Formula; Space group; Method; Remark; Total spin moment [μB/formula unit]
KClO3 (chlorate of potash); P-4m2; r²SCAN; -; 0.00
PbUF6; Cmme; r2SCAN+U; -; 0.00
AgSi29N40; Pm; r²SCAN; -; 3.00
Na4Ga3Ge3O12Cl; P-43n; r²SCAN; -; 0.00
IrOs2O6; Pnnm; r²SCAN; the magnetic order is undecided; 0.00
Mn3Mg2STe4; R3m; HSE; not the ground state; 15.0
EuPbS2; R-3m; GGA-PBE; another spin order may be lower; 7.00
KCu3S3; P-6m2; r²SCAN; -; 0.00